Calculated properties

DFT (r2SCAN) gives Zn$_{11}$PdSr (C2/m) a Sr 4d partial density of states at the Fermi level per eV per Sr atom of 1.08, a Pd 4d partial density of states at the Fermi level per eV per Pd atom of 0.23 and a Zn 3d partial density of states at the Fermi level per eV per Zn atom of 0.009.